First-principles data

Q: What does r²SCAN give for the In3SbO6(21-31) surface in #148 (remark: may be polar)?
A: The specific surface energy is 0.53 J m⁻².

Task: estimate the GGA-PBEsol result for the BeCd3S2Te2(11-20) surface in #160 (8.4 Å thick layer).
Answer: specific surface energy 0.28 J m⁻²

Task: estimate the HSE12+SOC result for the Rb2MgClBr3(100) surface in #71 (5.0 Å thick layer) (remark: doubtful: it includes the strain energy of another functional's geometry).
Answer: specific surface energy 0.14 J m⁻²

Q: What does r²SCAN give for the (011) surface of ReIr in Pmma?
A: The specific surface energy is 3.45 J m⁻².